Within r2SCAN+rVV10, β-KBiP2Se6 is found to have an energy above hull of 0.0 meV/atom, a cohesive energy of 3.17 eV/atom, a density of 4.82 g/cm³ and a formation energy with spin-orbit coupling of -0.464 eV/atom. Ruddlesden–Popper Sr4Cr3O10 was studied in DFT-r2SCAN, where its formation energy equals -2.73 eV/atom.